Simulation summary

antifluorite lithium telluride in No. 225 by revPBE+D3 -> cell volume (Z = 4) 247.0 Å³
CaSc₂HfO₆ in No. 155 by DFT (PBE) -> unit cell volume (hexagonal axes) 377.1 Å³, number of formula units Z 3
CoNi₃W₈ in No. 221 by DFT (PBEsol) -> cell volume (Z = 1) 186.9 Å³
C₂₈H₃₀O₂S₂ in No. 2 by PET-OMat-S+D3(BJ) (machine-learned potential) -> unit cell volume 570.5 Å³, number of atoms in the cell 62
boron disulfide (BS₂) in No. 8 by DFT (r2SCAN) -> unit cell volume (12 atoms) 274.0 Å³
ordered Cd₀.₂₅Zn₀.₇₅Se₀.₇₅Te₀.₂₅ in No. 46 by hybrid DFT (HSE06) -> conventional cell volume (32 atoms) 830.6 Å³
Sc2MoN4 in Pnma by DFT (r2SCAN) -> unit-cell volume (28 atoms) 362.9 Å³
SrRu₂As₂ in No. 139 by DFT (r2SCAN) -> cell volume 198.9 Å³, number of formula units Z 2